Simulation summary

crystal, space group, functional, remark, magnetic moment per atom [μB/atom]
TbFeO3, "Pnma, No. 62", r2SCAN+rVV10, in its own antiferromagnetic order; 4f moments left out, 0.00
Co36O37, "P3m1, No. 156", r2SCAN+U, -, 1.45
Zr4IrGa, "I422, No. 97", r2SCAN, -, 0.00
In4Al, I4/m, r2SCAN+rVV10, -, 0.00